First-principles data

r2SCAN predicts that ordered Y$_3$In$_{0.25}$Ga$_{1.75}$ (I4/mcm) has an yttrium 4d occupation number per atom of 1.9, a centroid of the occupied Y 4d PDOS (E$_F$ = 0) of -1.54 eV, an indium 5s occupation number per atom of 1.2, a centroid of the occupied In 5s PDOS (E$_F$ = 0) of -5.51 eV, an indium 5p occupation number per atom of 2.5 and a centroid of the occupied In 5p PDOS (E$_F$ = 0) of -1.46 eV.